First-principles data

PBEsol predicts that BaSeS3 (space group P21/m) has a unit-cell volume of 258.8 Å³ and a number of formula units Z of 2. PBEsol predicts that CdMgAl4O8 (space group F-43m) has a unit cell volume of 560.8 Å³, a number of atoms in the cell of 56 and a volume per atom of 10.01 Å³. r²SCAN+U+rVV10 predicts that CsMnCrBr6 (space group R3) has a unit cell volume (hexagonal axes) of 827.0 Å³ and a number of atoms in the cell of 27. PET-OMAD-S (machine-learned potential) predicts that Mo6IrPt (space group Pm-3) has a unit cell volume of 121.1 Å³ and a number of atoms in the cell of 8.